First-principles data

With r²SCAN+rVV10, we obtain for Au(111)/MgTi2O5(001) a shortest nearest-neighbor distance across the interface of 2.46 Å and an interface dipole of 1.27 eV. Calculations on Ti2GaC(0001)/ZnGa2O4(111) with r²SCAN+rVV10 yield a shortest nearest-neighbor distance across the interface of 2.06 Å and an interface dipole of 2.84 eV. With r²SCAN+rVV10, we obtain for YCu5(0001)/BaSnF6(11-20) a shortest nearest-neighbor distance across the interface of 2.14 Å and an interface dipole of 0.227 eV. With r²SCAN+rVV10, we obtain for Ag(111)/WS2(0001) a shortest nearest-neighbor distance across the interface of 2.85 Å and an interface dipole of 0.333 eV. With r²SCAN+rVV10, we obtain for Pm-3m KMgF3(100) on Fd-3m Ge(100) a shortest nearest-neighbor distance across the interface of 2.54 Å and an interface dipole of -0.898 eV. Calculations on SiO2(100) [P41212]/Na3AgO2(112) with r²SCAN+rVV10 yield a shortest nearest-neighbor distance across the interface of 1.59 Å. With r²SCAN+rVV10, we obtain for PtSn(10-10)/ZrGeTe4(010) a shortest nearest-neighbor distance across the interface of 2.69 Å and an interface dipole of 0.08 eV. Calculations on MoO3(100)/Bi2SiO5(100) with r²SCAN+rVV10 yield a shortest nearest-neighbor distance across the interface of 2.73 Å. With r²SCAN+rVV10, we obtain for Sc3InN(100)/GeAsSe(001) a shortest nearest-neighbor distance across the interface of 2.58 Å and an interface dipole of -1.74 eV. With r²SCAN+rVV10, we obtain for Zr3Ge(110)/WS2(0001) a shortest nearest-neighbor distance across the interface of 2.47 Å and an interface dipole of -0.75 eV. Calculations on ThIr5(10-10)/Ge2Sb2Te5(0001) with r²SCAN+rVV10 yield a shortest nearest-neighbor distance across the interface of 2.62 Å and an interface dipole of -0.834 eV. With r²SCAN+rVV10, we obtain for Cu(110)/IrF3(01-12), coincidence cell 3 a shortest nearest-neighbor distance across the interface of 2.02 Å and an interface dipole of -2.90 eV. With r²SCAN+rVV10, we obtain for Fm-3m NbN(100) on Cm B4C(010) a shortest nearest-neighbor distance across the interface of 1.55 Å and an interface dipole of -1.58 eV. With r²SCAN+rVV10, we obtain for NiSi(001)/ZnSe(110) a shortest nearest-neighbor distance across the interface of 2.32 Å and an interface dipole of -0.37 eV. With r²SCAN+rVV10, we obtain for TaC(100)/Ba3As14(001) a shortest nearest-neighbor distance across the interface of 2.70 Å and an interface dipole of -1.73 eV. Calculations on HoRh(110)/ZnF2(110) with r²SCAN+rVV10 yield a shortest nearest-neighbor distance across the interface of 2.31 Å and an interface dipole of -1.35 eV.